First-principles data

Formula	Space group	System	Functional	E_vac − E_CBM [eV]	experiment
Sr₃Se₂S(001) surface	Immm, orthorhombic	terminated by a half layer of SrS, with Sr beneath, from the bulk band edges	HSE	1.73	-
barium hexathiodiphosphate(IV)	P2₁/c, monoclinic	(011) facet, BaS-terminated, with S beneath, from the bulk band edges	HSE	1.97	-
Ba4YSbO8	Cmmm	(101) surface, ending in O over Ba4YSbO6, from the bulk band edges	HSE	0.01	-
SnY₂Te₄(401̄) surface	C2/m, monoclinic	terminated by a half layer of Sn, with Te beneath, from the bulk band edges	r2SCAN+rVV10	4.03	-
Cu₄Gd₄Rb₂S₉(001) surface	C2/m, monoclinic	RbCuS-terminated, with S beneath, from the bulk band edges	r²SCAN	2.97	-
HgCd2Te3	Cc	(33-1) surface, ending in HgCd2Te3 over HgCd2Te3, from the bulk band edges	HSE	4.56	-
HgBeS₂(100) surface	Pna2₁, orthorhombic	d_slab = 12.8 Å	HSE	3.88	-
InNa₄Br₅	-	slab cut parallel to the (100) plane, parent-cubic {310} orientation, with a thickness of about 14 Å	HISS	1.62	-
GaIn₄As₄Sb(100) surface	I4̄m2, tetragonal	d_slab = 8.6 Å	sX-LDA	4.18	-
MnTl₂Cl₂Br₄(101) surface	I4/mmm, tetragonal	d_slab = 11.4 Å	HISS	6.27	-
vanadia(311) surface	C2/m, monoclinic	O-terminated, with V and O beneath, from the bulk band edges	HSE	6.12	V2O5 (Pmmn): surface electron affinity 6.46 eV
MnNa₂GeO₄(011) surface	Pc, monoclinic	terminated by a half layer of Na, with Na and O beneath, from the bulk band edges	HSE	1.42	-
Ca₂BaP₂(101̄0) surface	P3̄m1, trigonal	terminated by a half layer of Ba, with CaP beneath, from the bulk band edges	HSE	1.11	-
gamma-TeO2	P212121	(001) surface, ending in O over Te, from the bulk band edges	r²SCAN	3.78	-
Ag2SnTeS2	Cmc21	(100) surface, ending in Ag over S, from the bulk band edges	HSE	4.59	-
La3MnGa5O14	P321	(10-11) surface, ending in half a plane of Ga over 2 O, from the bulk band edges	HSE	2.71	-